With WC, we obtain for Al5Cu3Pt2 (space group No. 123) (+3.6% [110] uniaxial strain) a density of states within about 0.2 eV of the Fermi level of 0.278 states/eV per atom. With DFT (r2SCAN), we obtain for Ca2Ni4Sb3Sn (space group No. 115) a plasma frequency of 4.52 eV, a rms Fermi velocity of 5.49 ×10⁵ m/s, a resistivity times mean free path of 13.6 ×10⁻¹⁶ Ω m², a lowest plasma frequency of 3.73 eV, a highest plasma frequency of 4.86 eV and a resistivity times mean free path along best axis of 11.8 ×10⁻¹⁶ Ω m². With r2SCAN shifted to the HSE06 gap, we obtain for Na2O2STi (space group No. 15) a refractive index at long wavelengths of 1.94, an electronic permittivity of 3.75, a refractive index at 589 nm of 2.00, a birefringence at long wavelengths of 0.188, a birefringence at 589 nm of 0.232 and a Abbe number of 19. Calculations on Ba3AgBi4O12 (space group I4/mmm) with DFT (r2SCAN) yield a density of 8.12 g/cm³, an energy above competing phases of 33 meV/atom, a cohesive energy of 4.26 eV/atom and a states at Fermi level of 0.15 per eV per atom. Calculations on the Au2Ca (031) surface (space group No. 74) with DFT (PBEsol) yield a surface energy of 0.90 J/m². With DFT (r2SCAN), we obtain for HfN4Sc3 (space group No. 65) (-2% [001] uniaxial strain) a volume of 11.3 Å³ per atom. Calculations on WMoPt2 (space group P4/mmm) with DFT (r2SCAN) yield a resistivity from phonons at 300 K (in the basal plane) of 29.38 μΩ cm, a resistivity from phonons at 300 K (along c) of 21.52 μΩ cm, an electron-phonon coupling constant λ of 0.563 and an electrons' mean free path at 300 K of 5.225 nm. With r2SCAN+D3(BJ), we obtain for a neutral S-on-Te antisite in HfS3TeZr (space group No. 10) (24 atoms per supercell, pure elements as reference) (remark: doubtful: it includes the strain energy of another functional's geometry) a defect formation energy of -1.43 eV.